First-principles data

r2SCAN meta-GGA predicts that F5LiRbTl (C2/c) has an E_above_hull of 36 meV atom⁻¹, a cohesion energy of 3.66 eV atom⁻¹, a theoretical density of 4.68 g/cm³ and an E_form (SOC) of -2.542 eV atom⁻¹.
r2SCAN meta-GGA predicts that Ag7S6Ta (Cm) has an E_above_hull of 16 meV atom⁻¹, a cohesion energy of 3.64 eV atom⁻¹, a theoretical density of 6.28 g/cm³ and an E_form (SOC) of -0.363 eV atom⁻¹.
r2SCAN+rVV10 predicts that C2H8Cl3CuN (C2/c) has an E_above_hull of 62 meV atom⁻¹, a cohesion energy of 3.60 eV atom⁻¹ and a theoretical density of 2.07 g/cm³.
r2SCAN meta-GGA gives CaGdLiS3 (C2/m) an E_above_hull of 40 meV atom⁻¹, a cohesion energy of 4.92 eV atom⁻¹ and a theoretical density of 3.85 g/cm³.
r2SCAN+rVV10 predicts that F3H2P (Cmc21) has an E_above_hull of 62 meV atom⁻¹, a cohesion energy of 3.54 eV atom⁻¹ and a theoretical density of 2.30 g/cm³.
r2SCAN meta-GGA predicts that GaMnPd14 (P4/mmm) has an E_above_hull of 12 meV atom⁻¹, a cohesion energy of 4.19 eV atom⁻¹ and a theoretical density of 11.3 g/cm³.
r2SCAN meta-GGA gives O13Pb7Te (R3m) an E_above_hull of 0.0 meV atom⁻¹, a cohesion energy of 3.97 eV atom⁻¹, a theoretical density of 9.17 g/cm³ and an E_form (SOC) of -1.066 eV atom⁻¹.
r2SCAN meta-GGA predicts that CaLaF5 (C2/c) has an E_above_hull of 142 meV atom⁻¹, a cohesion energy of 5.74 eV atom⁻¹ and a theoretical density of 4.60 g/cm³.